DFT results

At the HSE06 level, the Pt 4f7/2 XPS peak of PtGe₂ (Pnnm) shows a binding energy below the Fermi energy of 70.98 eV. According to r2SCAN, the Te 3d XPS peak of AgMo₆Te₆ (C2/m) (reference: NiTe2, in space group 164) has a binding energy below the Fermi energy of 572.25 eV, a core-level shift (CLS) of -0.37 eV, an initial-state core-level shift of -0.88 eV and a screening correction to the initial-state core-level shift of 0.51 eV.